formula  space group  method  reduction in band dispersion at E<sub>F</sub> by G₀W₀ corrections to r²SCAN [%]  occupied quasiparticle bandwidth from one-shot GW on r2SCAN [eV]  Fermi-level renormalisation factor Z from single-shot GW on r²SCAN
In2Bi  P63/mmc  G₀W₀@r2SCAN  2  7.27  0.763